According to r²SCAN+rVV10 shifted to the HSE06 gap, SiNF (Pmn2_1) has a refractive index at long wavelengths of 1.67, an electronic permittivity of 2.80, a refractive index at 589 nm of 1.69, a birefringence at long wavelengths of 0.125, a birefringence at 589 nm of 0.131 and a Abbe number of 70.